Formula  Symmetry  System  Theory  Remark  Result
VNa3F6 (010)  P2_1/c  outermost layer F, subsurface F  r2SCAN+U  -  energy of occupied surface states above the valence band maximum 0.53 eV; mean tensile surface stress (τ_11 + τ_22)/2 -0.2 N/m
Sr5CaO6  C2/m  (111) surface, ending in Sr2O2 over SrCaO2  r²SCAN  -  energy of occupied surface states above the valence band maximum 0.36 eV; bulk CBM minus lowest unoccupied surface-state energy 0.70 eV; mean tensile surface stress (τ_11 + τ_22)/2 0.7 N/m
SmBS3 (110)  Pna2_1  outermost layer B, subsurface 2 S  r²SCAN  4f levels left out  energy of occupied surface states above the valence band maximum 0.17 eV; bulk CBM minus lowest unoccupied surface-state energy 0.20 eV; mean tensile surface stress (τ_11 + τ_22)/2 0.4 N/m
BiOS (103)  I4/mmm  outermost layer O, subsurface S  r2SCAN+rVV10  -  energy of occupied surface states above the valence band maximum 0.11 eV; mean tensile surface stress (τ_11 + τ_22)/2 0.8 N/m
ZnBa2Si2O7 (010)  C2/c  outermost layer 2 Ba, subsurface 2 O  r²SCAN  -  energy of occupied surface states above the valence band maximum 0.16 eV; mean tensile surface stress (τ_11 + τ_22)/2 0.1 N/m
Bi3GaS6  Cmc21  (010) surface, ending in 2 S over S and 3 Bi  r2SCAN+rVV10  -  energy of occupied surface states above the valence band maximum 0.20 eV; mean tensile surface stress (τ_11 + τ_22)/2 -0.4 N/m
FeSi2  Cmce  (100) surface, ending in Fe over 4 Si  r²SCAN  -  energy of occupied surface states above the valence band maximum 0.24 eV; bulk CBM minus lowest unoccupied surface-state energy 0.53 eV; mean tensile surface stress (τ_11 + τ_22)/2 1.7 N/m
parawollastonite (CaSiO3)  -  (10-2) slab, outermost layer O (out of Ca2O), subsurface 2 Ca (out of Ca2O) and O  r²SCAN  -  energy of occupied surface states above the valence band maximum 0.31 eV; bulk CBM minus lowest unoccupied surface-state energy 0.88 eV; mean tensile surface stress (τ_11 + τ_22)/2 -1.0 N/m